Computed values

zincblende zinc telluride / an estimate of the branch point (r2SCAN) / EBP − E_VBM: 0.80 eV
La₂GdAuO₆ (space group P1̄) / r2SCAN / EFG tensor eigenvalue Vzz for La: -6.58 ×10²¹ V/m² / ηQ(La): 0.67 / abs(CQ) for La: 32.8 MHz / highest-frequency La NQR line: 6.69 MHz / EFG tensor eigenvalue Vzz for Gd: 28.5 ×10²¹ V/m² / ηQ(Gd): 0.20
HgCd₃F₈ (space group Pm3̄m) / r2SCAN + spin-orbit coupling / SOC-induced valence-band spin splitting: 0.00 meV / valence-band spin-splitting coefficient α: 0.00 eV Å / CB spin splitting: 0.00 meV / CB spin-splitting coefficient α: 0.00 eV Å
BaV₄O₉ (space group P2/c) / r2SCAN+U / molecular-field ordering temperature: 115 K / Curie–Weiss temperature: 50 K / total magnon bandwidth W_mag: 105 meV / maximum spin wave speed c_max: 9.1 km/s
CaSF (space group Cmce) / r2SCAN shifted to the HSE06 gap / long-wavelength refractive index: 2.03 / high-frequency dielectric constant: 4.11 / n(589 nm): 2.10 / birefringence Δn at long wavelengths: 0.289 / refractive-index anisotropy at 589 nm: 0.340 / lowest photon energy with direct absorption coefficient α_dir ≥ 1 μm⁻¹: 3.32 eV
GeVSe₄ (space group P2/m) / r2SCAN+rVV10 / density of states at the Fermi level: 0.52 per eV per atom
C54 titanium disilicide, Ta at infinite dilution / r2SCAN (remark: it replaces Ti; with a chemical potential of -1.59 eV for the replaced atom) / solution enthalpy referenced to the pure solute element: -1.50 eV
LaY4Sb5 (space group Immm) / r2SCAN+rVV10 / La 5d projected DOS at the Fermi level (states/eV per La atom): 0.14 / La 4f projected DOS at the Fermi level (states/eV per La atom): 0.029 / Y 4d projected DOS at the Fermi level (states/eV per Y atom): 0.11 / Sb 5s projected DOS at the Fermi level (states/eV per Sb atom): 0.00 / Sb 5p projected DOS at the Fermi level (states/eV per Sb atom): 0.084
C9H16B9NO (space group P-1) / r2SCAN+rVV10 / bandgap pressure coefficient αP: -21.1 meV/GPa / calculated bandgap volume deformation potential αV: 0.23 eV / calculated rate of change of the minimum vertical gap with the natural logarithm of volume: 0.15 eV / B: 10.9 GPa
SiTeS (space group P21/c), holes / r2SCAN + spin-orbit coupling / thermopower at room temperature for a doping level of 1e+18 cm⁻³: 685 μV K⁻¹ / thermopower at room temperature for a doping level of 1e+19 cm⁻³: 486 μV K⁻¹ / thermopower at room temperature for a doping level of 1e+20 cm⁻³: 292 μV K⁻¹ / thermopower at room temperature for a doping level of 1e+21 cm⁻³: 120 μV K⁻¹
Ca₃PbH₂ (space group Cmcm), electron carriers / HSE06 + spin-orbit coupling / thermopower at room temperature for a doping level of 1e+18 cm⁻³: -360 μV K⁻¹ / thermopower at room temperature for a doping level of 1e+19 cm⁻³: -175 μV K⁻¹ / thermopower at room temperature for a doping level of 1e+20 cm⁻³: -51 μV K⁻¹
Nb₆InBi (space group Pm3̄) / r2SCAN / lowest zone-centre optic mode frequency (negative when imaginary): 79.16 cm⁻¹
BaYNiO₄ (space group I4mm) / r2SCAN+U / formation energy: -2.56 eV atom⁻¹
CrPd₅Se (space group P4/mmm) / r2SCAN / bulk modulus K: 148 GPa
Hf3VC4 (space group Pm-3m) / PET-OMAD-S (machine-learned potential) / lowest zone-centre optic mode frequency (negative when imaginary): 124.0 cm⁻¹
Ca₂CuAu₃Zn₄ (space group P4̄m2) / r2SCAN / ε″ (interband, 0.5 eV): 115 / ε″ (interband, 0.75 eV): 65 / ε″ (interband, 1 eV): 40 / ε″ (interband, 1.25 eV): 25 / ε″ (interband, 1.5 eV): 20 / ε″ (interband, 2 eV): 9.1